| formula | symmetry | method | Ru-site Vzz [×10²¹ V/m²] | η of the EFG at Ru | modulus of the ruthenium nuclear quadrupole coupling e²Qq/h [MHz] | highest zero-field quadrupole resonance frequency of the Ru nuclei [MHz] |
|---|---|---|---|---|---|---|
| Nb3RuIr2 | Cmmm | r2SCAN | 6.01 | 0.02 | 66.9 | 20.1 |